DFT results

We ran LDA on MgGa2Se4 (I-4) and found that its average electron effective mass is 0.15 m_0.

When Mg2Hf2C3N8 (#166) is calculated with r²SCAN, without spin-orbit coupling, over all directions, the average electron effective mass is 0.95 m_0.

We ran HSE06 on MoSrO4 (#141) and found that its average electron effective mass is 1.12 m_0.

When Na3LaS3 (#148) is calculated with r2SCAN (remark: doubtful), the average electron effective mass is 1.41 m_0.

When C22H18N4O6S2 (P21/c) (+0.5% uniaxial strain along [100]) is calculated with LDA (remark: doubtful), the average electron effective mass is 4.81 m_0.

We ran PBEsol on YSeF (#186) and found that its average electron effective mass is 1.09 m_0.

When C6H6N4Ni (#60) is calculated with r²SCAN+rVV10, the average electron effective mass is 1.30 m_0.

We ran r²SCAN+rVV10 on HgSeCl (P-1) and found that its average electron effective mass is 0.27 m_0.

When Er2SmCs3Se6 (#12) is calculated with r²SCAN+rVV10, the average electron effective mass is 0.46 m_0.

We ran TASK on RuHfCl6 (#162) (remark: doubtful) and found that its average electron effective mass is 2.10 m_0.

When VTe2 (#187) is calculated with HSE06, the average electron effective mass is 1.80 m_0.

When RaCs6Br8 (#148) is calculated with r²SCAN+rVV10, the average electron effective mass is 0.40 m_0.